Simulation summary

Task: estimate the LDA result for AgCuPdSn (space group F-43m).
Answer: unit cell volume 247.2 Å³ and number of formula units Z 4

Task: estimate the Tersoff (force field) result for SiGe7 (space group P-43m).
Answer: unit cell volume 178.2 Å³ and number of formula units Z 1

Q: What does PBEsol give for CaBi2TiO6 (space group R3)?
A: The unit cell volume (hexagonal axes) is 413.5 Å³ and the number of formula units Z is 3.

Q: What does PBEsol give for InGa3AsPSb2 (space group I212121)?
A: The unit cell volume is 839.0 Å³, the number of atoms in the cell is 32 and the volume per atom is 26.22 Å³.

Task: estimate the r²SCAN result for Pb3Sn2S2Se3 (space group R3m).
Answer: unit cell volume (hexagonal axes, 30 atoms) 823.9 Å³ and volume per atom 27.46 Å³

Task: estimate the PBE+D3 result for Li4ZnCdCl8 (space group F-43m).
Answer: unit cell volume 1155 Å³ and number of formula units Z 4

Task: estimate the PBEsol result for Nb4CoSi (space group P4/mcc).
Answer: unit cell volume (12 atoms) 187.2 Å³

Q: What does PET-MAD-S 1.6 (machine-learned potential) give for Al2Se5 (space group I4/m)?
A: The unit cell volume is 354.0 Å³, the number of atoms in the cell is 14 and the volume per atom is 25.28 Å³.

Task: estimate the PET-OMat-S+D3(BJ) (machine-learned potential) result for Rb2KCoH6 (space group Fm-3m).
Answer: unit cell volume 568.9 Å³ and number of formula units Z 4

Q: What does rev-vdW-DF2 give for lead germanate (space group P3)?
A: The unit cell volume is 987.8 Å³ and the number of formula units Z is 3.

Task: estimate the MACE-MPA-0 (machine-learned potential) result for Ba2NiCl4I2 (space group I4/mmm).
Answer: unit cell volume 634.7 Å³ and number of atoms in the cell 18

Task: estimate the r²SCAN result for SrMg2Rh2 (space group I4/mmm).
Answer: unit cell volume (Z = 2) 209.8 Å³

Task: estimate the PBEsol result for CuNi2In (space group Cmcm).
Answer: unit cell volume 204.4 Å³ and number of atoms in the cell 16

Task: estimate the r²SCAN result for Pb6HgSTe6 (space group R3m).
Answer: unit cell volume (hexagonal axes) 1370 Å³, number of atoms in the cell 42 and volume per atom 32.61 Å³

Task: estimate the r²SCAN result for NaPBr6 (space group R3).
Answer: unit cell volume (hexagonal axes) 725.3 Å³ and number of atoms in the cell 24

Q: What does SCAN give for ordered Cd0.5Hg0.5Te (space group R3m)?
A: The unit cell volume (hexagonal axes, 24 atoms) is 828.5 Å³ and the volume per atom is 34.52 Å³.

Q: What does r²SCAN give for Ba2CrRuO6 (space group P63mc)?
A: The unit cell volume (Z = 2) is 273.0 Å³ and the volume per atom is 13.65 Å³.

Q: What does LDA give for ordered PtCd0.5Zn0.5 (space group Pmmm)?
A: The unit cell volume (4 atoms) is 60.41 Å³.

Task: estimate the r²SCAN result for NbNiGe (space group I4/mmm).
Answer: unit cell volume (Z = 4) 171.2 Å³

Q: What does AM05 give for ThRu2Si2 (space group I4/mmm)?
A: The unit cell volume (Z = 2) is 168.4 Å³.

Task: estimate the PBE result for Na3ScAs2 (space group Cmmm).
Answer: unit cell volume (Z = 2) 364.0 Å³

Task: estimate the r²SCAN result for SrPd2Al2 (space group P4/nmm).
Answer: unit cell volume 200.4 Å³ and number of formula units Z 2

Q: What does BEEF-vdW give for VMo6 (space group C2/m)?
A: The unit cell volume is 217.6 Å³ and the number of formula units Z is 2.

Q: What does PBE give for lead selenite (space group P21/c)?
A: The unit cell volume is 357.4 Å³ and the number of atoms in the cell is 20.

Q: What does r2SCAN+rVV10 give for BiAlCl6 (space group P21/c)?
A: The unit cell volume (32 atoms) is 908.8 Å³.

Q: What does optB86b-vdW give for VAu2 (space group Cmcm)?
A: The unit cell volume is 195.7 Å³ and the number of formula units Z is 4.

Q: What does WC give for Si5C (space group P3m1)?
A: The unit cell volume is 99.77 Å³, the number of atoms in the cell is 6 and the volume per atom is 16.63 Å³.

Task: estimate the r2SCAN+rVV10 result for CsCdAuTe2 (space group Cmme).
Answer: unit cell volume (20 atoms) 713.8 Å³

Task: estimate the r2SCAN+U result for Cu2Mn3Cr(PO4)6 (space group P1).
Answer: unit cell volume (Z = 1) 418.7 Å³

Task: estimate the r²SCAN result for K2NaIF2 (space group P21/m).
Answer: unit cell volume (12 atoms) 310.8 Å³

Q: What does BEEF-vdW give for WMo5Pt2 (space group P-4m2)?
A: The unit cell volume is 126.9 Å³ and the number of formula units Z is 1.

Q: What does r²SCAN give for La2NiTiO6 (space group P-1)?
A: The unit cell volume is 485.6 Å³, the number of atoms in the cell is 40 and the volume per atom is 12.14 Å³.